Crystal & Space group & Case & Theory & Remark & Formation energy with Fermi level in mid gap [eV] \\
\hline
Ba3SiO5 & I4/mcm & P on Si's site, in the growth that favours it most & r2SCAN with HSE06 band edges & further charges may be stable & -0.49 \\
RbLiHfS3 & Cmcm & F on S's site, site 4c at 0 0.95 0.25, in the growth that favours it most & r2SCAN with HSE06 band edges & further charges may be stable & -0.18 \\
Sr2P2S6 & #14 & substitutional O on the S site (O_S), site 4e at 0.09 0.2 0.94, in the growth that favours it most & r2SCAN with HSE06 band edges & further charges may be stable & 0.45 \\
Ga6Ca5O14 & #36 & interstitial Ca (Ca_i), in the growth that favours it most & r2SCAN with HSE06 band edges & further charges may be stable & 0.30 \\
InZnAsTe & #160 & H in an interstitial position (H_i), in the growth that favours it most & r2SCAN+rVV10 with HSE06 band edges & further charges may be stable & 1.75 \\
trigonal K2GeF6 & - & substitutional S on the F site (S_F), in the growth that favours it most & r2SCAN with HSE06 band edges & further charges may be stable & 2.47 \\
InScS3 & #36 & In antisite on the Sc site (In_Sc), in the growth that favours it most & r2SCAN+rVV10 with HSE06 band edges & - & -0.08 \\
Pb3GeO5 & #4 & missing O atom (v_O), site 2a at 0.12 0.69 0.89, in the growth that favours it most & r2SCAN with HSE06 band edges & - & 0.85 \\